| formula | space group | theory | result |
|---|---|---|---|
| NbRhAu | I4mm | GGA-PBEsol | conventional cell volume 96.17 Å³; number of formula units Z 2 |
| KHF2 | R-3m | DFT-LDA | cell volume (hexagonal axes) 184.4 Å³; number of atoms in the cell 12 |